First-principles data

## barium zirconium titanium sulfide (Ba₂ZrTiS₆) (space group R3̄m), electrons
HSE06 + spin-orbit coupling results
absolute Seebeck coefficient S(T = 300 K) at doping level N = 1e+18 cm⁻³: -336 μV/K
absolute Seebeck coefficient S(T = 300 K) at doping level N = 1e+19 cm⁻³: -156 μV/K
absolute Seebeck coefficient S(T = 300 K) at doping level N = 1e+20 cm⁻³: -50 μV/K

## kyanite (Al₂SiO₅), electrons
HSE06 + spin-orbit coupling results
absolute Seebeck coefficient S(T = 300 K) at doping level N = 1e+18 cm⁻³: -379 μV/K
absolute Seebeck coefficient S(T = 300 K) at doping level N = 1e+19 cm⁻³: -191 μV/K
absolute Seebeck coefficient S(T = 300 K) at doping level N = 1e+20 cm⁻³: -57 μV/K

## PbFCl-type calcium hydride chloride (space group P4/nmm), holes
HSE06 + spin-orbit coupling results
absolute Seebeck coefficient S(T = 300 K) at doping level N = 1e+18 cm⁻³: 722 μV/K
absolute Seebeck coefficient S(T = 300 K) at doping level N = 1e+19 cm⁻³: 523 μV/K
absolute Seebeck coefficient S(T = 300 K) at doping level N = 1e+20 cm⁻³: 324 μV/K
absolute Seebeck coefficient S(T = 300 K) at doping level N = 1e+21 cm⁻³: 122 μV/K

## rubidium polyphosphate (space group P2₁/c), electrons
HSE06 + spin-orbit coupling results
absolute Seebeck coefficient S(T = 300 K) at doping level N = 1e+18 cm⁻³: -398 μV/K
absolute Seebeck coefficient S(T = 300 K) at doping level N = 1e+19 cm⁻³: -208 μV/K
absolute Seebeck coefficient S(T = 300 K) at doping level N = 1e+20 cm⁻³: -66 μV/K

## CuHgInTe3 (space group Cm), electrons
r2SCAN + spin-orbit coupling results
remark: The undoped crystal's own electrons and holes change the coefficient by 10 μV/K or more up to 10¹⁸ per cm³ at 300 K, up to 10¹⁸ at 600 K and up to 10¹⁹ at 900 K, and the second set's often at heavier doping and lower temperature too. Those values hang on the gap, and on giving electrons and holes the same relaxation time. r2SCAN usually makes a gap too narrow. HSE06 gives these bands a gap of 0.34 eV
absolute Seebeck coefficient S(T = 300 K) at doping level N = 1e+18 cm⁻³: -91 μV/K
absolute Seebeck coefficient S(T = 300 K) at doping level N = 1e+19 cm⁻³: -45 μV/K

## SrTa2O6 (space group Pnma), holes
HSE06 + spin-orbit coupling results
remark: The holes are so heavy that they may hop rather than move in bands, which the calculation assumes
absolute Seebeck coefficient S(T = 300 K) at doping level N = 1e+18 cm⁻³: 765 μV/K
absolute Seebeck coefficient S(T = 300 K) at doping level N = 1e+19 cm⁻³: 567 μV/K
absolute Seebeck coefficient S(T = 300 K) at doping level N = 1e+20 cm⁻³: 370 μV/K
absolute Seebeck coefficient S(T = 300 K) at doping level N = 1e+21 cm⁻³: 181 μV/K

## gallium(III) antimonide, holes
r2SCAN + spin-orbit coupling results
remark: The undoped crystal's own electrons and holes change the coefficient by 10 μV/K or more up to 10¹⁸ per cm³ at 600 K and up to 10¹⁹ at 900 K, and the second set's often at heavier doping and lower temperature too. Those values, of which some even have their sign reversed, hang on the gap, and on giving electrons and holes the same relaxation time. r2SCAN usually makes a gap too narrow. HSE06 gives these bands a gap of 0.66 eV
absolute Seebeck coefficient S(T = 300 K) at doping level N = 1e+18 cm⁻³: 378 μV/K
absolute Seebeck coefficient S(T = 300 K) at doping level N = 1e+19 cm⁻³: 192 μV/K
absolute Seebeck coefficient S(T = 300 K) at doping level N = 1e+20 cm⁻³: 65 μV/K

## Hg₃TeSe₂ (space group Cc), holes
r2SCAN + spin-orbit coupling results
remark: The undoped crystal's own electrons and holes change the coefficient by 10 μV/K or more up to 10¹⁹ per cm³ at 300 K, up to 10²⁰ at 600 K and up to 10²⁰ at 900 K, and the second set's often at heavier doping and lower temperature too. Those values, of which some even have their sign reversed, hang on the gap, and on giving electrons and holes the same relaxation time. r2SCAN can close a real gap. HSE06 gives these bands a gap of 0.01 eV
absolute Seebeck coefficient S(T = 300 K) at doping level N = 1e+18 cm⁻³: -39 μV/K
absolute Seebeck coefficient S(T = 300 K) at doping level N = 1e+19 cm⁻³: 100 μV/K
absolute Seebeck coefficient S(T = 300 K) at doping level N = 1e+20 cm⁻³: 106 μV/K
absolute Seebeck coefficient S(T = 300 K) at doping level N = 1e+21 cm⁻³: 37 μV/K

## InSbSe₂ (space group R3̄m), holes
HSE06 + spin-orbit coupling results
absolute Seebeck coefficient S(T = 300 K) at doping level N = 1e+18 cm⁻³: -1 μV/K
absolute Seebeck coefficient S(T = 300 K) at doping level N = 1e+19 cm⁻³: 13 μV/K
absolute Seebeck coefficient S(T = 300 K) at doping level N = 1e+20 cm⁻³: 77 μV/K
absolute Seebeck coefficient S(T = 300 K) at doping level N = 1e+21 cm⁻³: 38 μV/K

## RbZnBP₂O₈ (space group P1̄), holes
r2SCAN + spin-orbit coupling results
remark: The holes are so heavy that they may hop rather than move in bands, which the calculation assumes
absolute Seebeck coefficient S(T = 300 K) at doping level N = 1e+18 cm⁻³: 790 μV/K
absolute Seebeck coefficient S(T = 300 K) at doping level N = 1e+19 cm⁻³: 591 μV/K
absolute Seebeck coefficient S(T = 300 K) at doping level N = 1e+20 cm⁻³: 393 μV/K
absolute Seebeck coefficient S(T = 300 K) at doping level N = 1e+21 cm⁻³: 194 μV/K

## barite (barium sulphate), electrons
r2SCAN + spin-orbit coupling results
absolute Seebeck coefficient S(T = 300 K) at doping level N = 1e+18 cm⁻³: -403 μV/K
absolute Seebeck coefficient S(T = 300 K) at doping level N = 1e+19 cm⁻³: -212 μV/K
absolute Seebeck coefficient S(T = 300 K) at doping level N = 1e+20 cm⁻³: -67 μV/K
absolute Seebeck coefficient S(T = 300 K) at doping level N = 1e+21 cm⁻³: -49 μV/K

## divanadium pentoxide (space group C2/m), electrons
r2SCAN + spin-orbit coupling results
absolute Seebeck coefficient S(T = 300 K) at doping level N = 1e+18 cm⁻³: -631 μV/K
absolute Seebeck coefficient S(T = 300 K) at doping level N = 1e+19 cm⁻³: -433 μV/K
absolute Seebeck coefficient S(T = 300 K) at doping level N = 1e+20 cm⁻³: -241 μV/K
absolute Seebeck coefficient S(T = 300 K) at doping level N = 1e+21 cm⁻³: -90 μV/K